[DFT (PBEsol)] MgZnO2 [P3m1], +4.5% strain along [0001], no Poisson relaxation: E_strain = 12.70 meV/atom, uniaxial stress (+ tensile, − compressive) = 7.988 GPa
[SevenNet-0+D3(BJ) (machine-learned potential)] c-BN, -4.5% biaxial strain in (001), no Poisson relaxation: E_strain = 71.58 meV/atom, mean biaxial stress (tension positive) = -48.37 GPa